DFT results

Formula  Symmetry  Functional  Remark  Net moment per formula unit [μB]
La₂MoO₆  I-42m  PBE0  -  0.00
VOBr2  Imm2  r2SCAN+rVV10  -  0.00
BaPdH₃  Pm-3m  r²SCAN  -  0.00
Cs₄TlSbCl₁₂  P4/mmm  r2SCAN+rVV10  -  0.00
Mg₃ZnFe₄P₁₆O₄₈  P2  r2SCAN+U  -  0.00
Pb(OH)₃  P3  r2SCAN+rVV10  -  0.00
Li₇Ag₂As₃  P6₃cm  r2SCAN+rVV10  -  0.00
BaTiCuAs₂  I-4m2  r²SCAN  -  0.82
Ta₅VCoSb  Pmm2  GGA-PBEsol  another spin order may be lower  1.47
LaFe₇O₁₂  Im-3  GGA-PBEsol  other calculations of this phase find no net moment  13.0
BeGaPSe  R3m  r2SCAN+rVV10  -  0.00
NbSnSb  Fmmm  r2SCAN+rVV10  -  0.00
SrCoF5  C2/c  r2SCAN+U  -  0.00
KCu₄P₂  Cmmm  r2SCAN+rVV10  -  0.00
ZrMn2As2  I4/mmm  MS-PBEl  another spin order may be lower  5.82
ZrTaN  P4/nmm  r²SCAN  -  0.00